Simulation summary

Q: What does r²SCAN+U+rVV10 give for AgFe<sub>2</sub>Cl<sub>6</sub> in No. 5?
A: The magnetic polarization J is 0.052 T.

Q: What does HSE06 give for a (10-10)-oriented surface of Co<sub>3</sub>Zn in No. 166 (4.3-Å-thick slab)?
A: The average DOS within approximately ±0.2 eV of the Fermi level is 0.243 states/eV per atom, the spin polarization near the Fermi level is -7.73 % and the maximum local spin moment is 2.122 μB.

Task: estimate the r2SCAN result for CaY<sub>2</sub>Ge<sub>4</sub>O<sub>12</sub> in No. 67.
Answer: hole effective mass along the c axis 1.6 m_e, effective mass of holes in the b direction 5.1 m_e and effective mass of holes in the a direction 29 m_e

Q: What does r2SCAN give for SnV<sub>2</sub>O<sub>7</sub> in No. 205?
A: The ε<sub>∞</sub> is 3.47, the ionic permittivity is 5.26, the optical refractive index is 1.86, the double refraction is 0.000, the reflectance R (hν < E<sub>g</sub>) is 0.091 and the electronic polarizability is 18.2 Å³ per formula unit.

Q: What does r2SCAN give for SrMg<sub>5</sub>In<sub>7</sub> in No. 44?
A: The elastic tensor component C<sub>44</sub> is 18.4 GPa, the elastic tensor component C<sub>55</sub> is 20.5 GPa and the elastic tensor component C<sub>66</sub> is 17.9 GPa.

Task: estimate the HSE06 result for KCuInCl<sub>6</sub> in No. 5.
Answer: maximum absolute site-projected moment within Cu spheres 0.68 μB

Q: What does LDA give for In<sub>2</sub>S<sub>2</sub>Te in No. 71 (at the lattice parameters of Sc<sub>2</sub>S<sub>2</sub>Te)?
A: The average DOS within approximately ±0.2 eV of the Fermi level is 0.259 states/eV per atom.

Task: estimate the r2SCAN result for TiPt<sub>2</sub>Cu in No. 59.
Answer: density of states at the Fermi energy including spin-orbit interaction 0.43 per eV per atom and atomisation energy per atom including spin-orbit effects 5.50 eV atom⁻¹

Q: What does HSE06 + spin-orbit coupling give for electrons in the conduction band of Sn<sub>6</sub>SiO<sub>8</sub> in No. 216?
A: The thermoelectric power (TEP) at 600 K with doping of 1e+18 per cubic centimetre is -607 μV K⁻¹, the thermoelectric power (TEP) at 600 K with doping of 1e+19 per cubic centimetre is -409 μV K⁻¹, the thermoelectric power (TEP) at 600 K with doping of 1e+20 per cubic centimetre is -218 μV K⁻¹ and the thermoelectric power (TEP) at 600 K with doping of 1e+21 per cubic centimetre is -67 μV K⁻¹.

Q: What does r2SCAN give for Pt<sub>2</sub>CrAl in No. 123?
A: The real dielectric function ε<sub>1</sub>(633 nm) is -0.30 and the optical dielectric constant (imaginary part, 633 nm) is 30.

Q: What does BEEF-vdW give for ordered Ga<sub>0.25</sub>In<sub>0.75</sub>As<sub>0.5</sub>P<sub>0.25</sub>Sb<sub>0.25</sub> in No. 6?
A: The mean atomic volume is 29.6 Å³ per atom.

Task: estimate the r2SCAN result for ordered GaAs<sub>0.75</sub>P<sub>0.25</sub> in No. 215.
Answer: phonon thermal conductivity κ<sub>ph</sub> in the direction where it is highest, from the Boltzmann equation with r2SCAN at 300 K 38.24 W/m·K